1. Mn2TlAsTe (P4mm): r²SCAN crystallographic density Dx 5.72 g cm⁻³, cohesion energy 3.15 eV atom⁻¹
2. In2Ge3Te3O18 (P-3c1): r²SCAN crystallographic density Dx 6.04 g cm⁻³, energy above the convex hull of competing phases 42 meV atom⁻¹, cohesion energy 4.28 eV atom⁻¹